Computed values

Q: What does r²SCAN give for PPdPr in No. 194?
A: The conventional cell volume is 123.4 Å³ and the number of formula units Z is 2.

Q: What does GFN1-xTB (tight binding) give for AlGaIn2N4 in No. 7?
A: The volume of the unit cell is 234.4 Å³ and the number of atoms in the cell is 16.

Task: estimate the r²SCAN result for GaIn2SeTe2 in No. 44.
Answer: unit cell volume 325.3 Å³, number of atoms in the cell 12 and volume per atom 27.10 Å³

Task: estimate the r²SCAN result for Al2CePt2 in No. 129.
Answer: unit cell volume (10 atoms) 190.3 Å³ and volume per atom 19.03 Å³

Q: What does r²SCAN give for rubidium cadmium bromide in No. 62?
A: The conventional cell volume is 639.4 Å³, the number of atoms in the cell is 20 and the volume per atom is 31.97 Å³.

Task: estimate the SevenNet-l3i5 (machine-learned potential) result for β-Mg3As2 in P-3m1.
Answer: unit cell volume (Z = 1) 108.0 Å³

Q: What does HSE06 give for spinel magnesium orthogermanate?
A: The cell volume (Z = 8) is 561.1 Å³ and the volume per atom is 10.02 Å³.

Q: What does PBEsol give for O8Pb3SrV2 in No. 38?
A: The volume of the conventional unit cell is 368.8 Å³, the number of atoms in the cell is 28 and the volume per atom is 13.17 Å³.